Simulation summary

We ran r²SCAN+rVV10 on C9H19O5P [P-1] and found that its number of electrons in occupied 2p states per C atom is 3.0, its normalized first moment of the occupied C 2p projected density of states about the VBM is -4.48 eV, its number of electrons in occupied 1s states per H atom is 0.6, its normalized first moment of the occupied H 1s projected density of states about the VBM is -5.26 eV, its number of electrons in occupied 3p states per P atom is 1.6 and its normalized first moment of the occupied P 3p projected density of states about the VBM is -5.28 eV.
We ran r²SCAN on Ba2Au6Ge [P-3m1] and found that its bare Drude plasma energy is 4.29 eV, its minimum Drude plasma frequency over polarization directions is 3.81 eV, its first (lowest) plasmon energy is 10.50 eV, its plasmonic figure of merit −ε′/ε″ at 633 nm is 0.31, its solar absorptance of an opaque sample is 39 % and its visible transmittance T_vis at a film thickness of 10 nm is 29 %.